Simulation summary

## amorphous In2O3-ZnO-Ga2O3 (molar ratio 36.2:46.2:17.7)
r²SCAN+rVV10 results
remark: a learned potential made the glass
vibrational specific heat (harmonic, T = 100 K): 0.189 J g⁻¹ K⁻¹
vibrational specific heat (harmonic, T = 150 K): 0.272 J g⁻¹ K⁻¹
vibrational specific heat (harmonic, T = 200 K): 0.336 J g⁻¹ K⁻¹
vibrational specific heat (harmonic, T = 250 K): 0.382 J g⁻¹ K⁻¹
vibrational specific heat (harmonic, T = 300 K): 0.415 J g⁻¹ K⁻¹
vibrational specific heat (harmonic, T = 400 K): 0.456 J g⁻¹ K⁻¹

## amorphous As33Te67 (at.%)
r²SCAN+rVV10 results
remark: a learned potential made the glass
vibrational specific heat (harmonic, T = 100 K): 0.181 J g⁻¹ K⁻¹
vibrational specific heat (harmonic, T = 150 K): 0.203 J g⁻¹ K⁻¹
vibrational specific heat (harmonic, T = 200 K): 0.212 J g⁻¹ K⁻¹
vibrational specific heat (harmonic, T = 250 K): 0.217 J g⁻¹ K⁻¹
vibrational specific heat (harmonic, T = 300 K): 0.220 J g⁻¹ K⁻¹
vibrational specific heat (harmonic, T = 400 K): 0.222 J g⁻¹ K⁻¹

## amorphous La2O3–ZrO2 (65.3 mol% La2O3, 34.7 mol% ZrO2)
r²SCAN+rVV10 results
remark: a learned potential made the glass
vibrational specific heat (harmonic, T = 100 K): 0.177 J g⁻¹ K⁻¹
vibrational specific heat (harmonic, T = 150 K): 0.250 J g⁻¹ K⁻¹
vibrational specific heat (harmonic, T = 200 K): 0.299 J g⁻¹ K⁻¹
vibrational specific heat (harmonic, T = 250 K): 0.332 J g⁻¹ K⁻¹
vibrational specific heat (harmonic, T = 300 K): 0.353 J g⁻¹ K⁻¹
vibrational specific heat (harmonic, T = 400 K): 0.379 J g⁻¹ K⁻¹

## amorphous ZnO-SnO2-In2O3 (molar ratio 47.8:41.1:11.1)
r²SCAN+rVV10 results
remark: a learned potential made the glass
vibrational specific heat (harmonic, T = 500 K): 0.471 J g⁻¹ K⁻¹
vibrational specific heat (harmonic, T = 600 K): 0.485 J g⁻¹ K⁻¹

## amorphous ZrO2–SiO2–Y2O3 (64.2 mol% ZrO2, 30.5 mol% SiO2, 5.3 mol% Y2O3)
r²SCAN+rVV10 results
remark: a learned potential made the glass
vibrational specific heat (harmonic, T = 100 K): 0.195 J g⁻¹ K⁻¹
vibrational specific heat (harmonic, T = 150 K): 0.304 J g⁻¹ K⁻¹
vibrational specific heat (harmonic, T = 200 K): 0.389 J g⁻¹ K⁻¹
vibrational specific heat (harmonic, T = 250 K): 0.454 J g⁻¹ K⁻¹
vibrational specific heat (harmonic, T = 300 K): 0.504 J g⁻¹ K⁻¹
vibrational specific heat (harmonic, T = 400 K): 0.571 J g⁻¹ K⁻¹

## amorphous HfO2–Ta2O5–ZrO2 (86.5 mol% HfO2, 8.1 mol% Ta2O5, 5.4 mol% ZrO2)
r²SCAN+rVV10 results
remark: a learned potential made the glass
vibrational specific heat (harmonic, T = 500 K): 0.328 J g⁻¹ K⁻¹
vibrational specific heat (harmonic, T = 600 K): 0.339 J g⁻¹ K⁻¹

## amorphous HfO2–TiO2–ZrO2 (51 mol% HfO2, 35 mol% TiO2, 14 mol% ZrO2)
r²SCAN+rVV10 results
remark: a learned potential made the glass
vibrational specific heat (harmonic, T = 100 K): 0.143 J g⁻¹ K⁻¹
vibrational specific heat (harmonic, T = 150 K): 0.221 J g⁻¹ K⁻¹
vibrational specific heat (harmonic, T = 200 K): 0.284 J g⁻¹ K⁻¹
vibrational specific heat (harmonic, T = 250 K): 0.331 J g⁻¹ K⁻¹
vibrational specific heat (harmonic, T = 300 K): 0.365 J g⁻¹ K⁻¹
vibrational specific heat (harmonic, T = 400 K): 0.410 J g⁻¹ K⁻¹

## Fe58Co28Zr14 glass (at.%)
r²SCAN results
remark: a learned potential made the glass; some cells are partly ordered
vibrational specific heat (harmonic, T = 100 K): 0.231 J g⁻¹ K⁻¹
vibrational specific heat (harmonic, T = 150 K): 0.306 J g⁻¹ K⁻¹
vibrational specific heat (harmonic, T = 200 K): 0.344 J g⁻¹ K⁻¹
vibrational specific heat (harmonic, T = 250 K): 0.364 J g⁻¹ K⁻¹
vibrational specific heat (harmonic, T = 300 K): 0.375 J g⁻¹ K⁻¹
vibrational specific heat (harmonic, T = 400 K): 0.388 J g⁻¹ K⁻¹

## Fe59Co18Nb16P7 glass (at.%)
r²SCAN results
remark: a learned potential made the glass
vibrational specific heat (harmonic, T = 500 K): 0.399 J g⁻¹ K⁻¹
vibrational specific heat (harmonic, T = 600 K): 0.403 J g⁻¹ K⁻¹

## amorphous In2O3-SnO2-Ga2O3 (molar ratio 28.3:55.1:16.7)
r²SCAN+rVV10 results
remark: a learned potential made the glass
vibrational specific heat (harmonic, T = 100 K): 0.166 J g⁻¹ K⁻¹
vibrational specific heat (harmonic, T = 150 K): 0.245 J g⁻¹ K⁻¹
vibrational specific heat (harmonic, T = 200 K): 0.306 J g⁻¹ K⁻¹
vibrational specific heat (harmonic, T = 250 K): 0.352 J g⁻¹ K⁻¹
vibrational specific heat (harmonic, T = 300 K): 0.386 J g⁻¹ K⁻¹
vibrational specific heat (harmonic, T = 400 K): 0.428 J g⁻¹ K⁻¹

## amorphous B0.54Al0.28Mg0.13Si0.05O0.97N0.32
r²SCAN+rVV10 results
remark: a learned potential made the glass
vibrational specific heat (harmonic, T = 100 K): 0.268 J g⁻¹ K⁻¹
vibrational specific heat (harmonic, T = 150 K): 0.442 J g⁻¹ K⁻¹
vibrational specific heat (harmonic, T = 200 K): 0.597 J g⁻¹ K⁻¹
vibrational specific heat (harmonic, T = 250 K): 0.730 J g⁻¹ K⁻¹
vibrational specific heat (harmonic, T = 300 K): 0.843 J g⁻¹ K⁻¹
vibrational specific heat (harmonic, T = 400 K): 1.02 J g⁻¹ K⁻¹

## amorphous SiO2–La2O3–ZrO2–P2O5 (77.8 mol% SiO2, 7.2 mol% La2O3, 11.1 mol% ZrO2, 3.9 mol% P2O5)
r²SCAN+rVV10 results
remark: a learned potential made the glass
vibrational specific heat (harmonic, T = 500 K): 0.741 J g⁻¹ K⁻¹
vibrational specific heat (harmonic, T = 600 K): 0.784 J g⁻¹ K⁻¹

## amorphous Sb11Se89
r²SCAN+rVV10 results
vibrational specific heat (harmonic, T = 100 K): 0.222 J g⁻¹ K⁻¹
vibrational specific heat (harmonic, T = 150 K): 0.256 J g⁻¹ K⁻¹
vibrational specific heat (harmonic, T = 200 K): 0.273 J g⁻¹ K⁻¹
vibrational specific heat (harmonic, T = 250 K): 0.281 J g⁻¹ K⁻¹
vibrational specific heat (harmonic, T = 300 K): 0.286 J g⁻¹ K⁻¹
vibrational specific heat (harmonic, T = 400 K): 0.291 J g⁻¹ K⁻¹

## amorphous C6H29N18Si47 (density 2.487 g/cm³)
r²SCAN+rVV10 results
remark: a learned potential made the glass
vibrational specific heat (harmonic, T = 500 K): 1.07 J g⁻¹ K⁻¹
vibrational specific heat (harmonic, T = 600 K): 1.15 J g⁻¹ K⁻¹

## amorphous Ge8Te9S83 (at.%)
r²SCAN+rVV10 results
remark: a learned potential made the glass
vibrational specific heat (harmonic, T = 100 K): 0.309 J g⁻¹ K⁻¹
vibrational specific heat (harmonic, T = 150 K): 0.393 J g⁻¹ K⁻¹
vibrational specific heat (harmonic, T = 200 K): 0.447 J g⁻¹ K⁻¹
vibrational specific heat (harmonic, T = 250 K): 0.481 J g⁻¹ K⁻¹
vibrational specific heat (harmonic, T = 300 K): 0.503 J g⁻¹ K⁻¹
vibrational specific heat (harmonic, T = 400 K): 0.529 J g⁻¹ K⁻¹

## amorphous In2O3–SiO2–GeO2 (62.6 mol% In2O3, 27.6 mol% SiO2, 9.8 mol% GeO2)
r²SCAN+rVV10 results
remark: a learned potential made the glass
vibrational specific heat (harmonic, T = 100 K): 0.177 J g⁻¹ K⁻¹
vibrational specific heat (harmonic, T = 150 K): 0.255 J g⁻¹ K⁻¹
vibrational specific heat (harmonic, T = 200 K): 0.316 J g⁻¹ K⁻¹
vibrational specific heat (harmonic, T = 250 K): 0.362 J g⁻¹ K⁻¹
vibrational specific heat (harmonic, T = 300 K): 0.396 J g⁻¹ K⁻¹
vibrational specific heat (harmonic, T = 400 K): 0.441 J g⁻¹ K⁻¹